Compound & Space group & Theory & Remark & Highest Γ-point phonon frequency [1/cm] \\
\hline
Au$_3$Cu$_2$ & Immm, #71 & DFT-r2SCAN & without LO-TO splitting & 186 \\
NbVW$_2$ & Fm$\bar{3}$m, #225 & PET-OMAD-S (machine-learned potential) & without LO-TO splitting & 266 \\